{"compound": "NaTl-type LiIn", "method": "Meep, on r2SCAN", "contrast of the mask's dense lines [%]": 95.2, "mask's difference in best focus between two pitches [nm]": 20.6}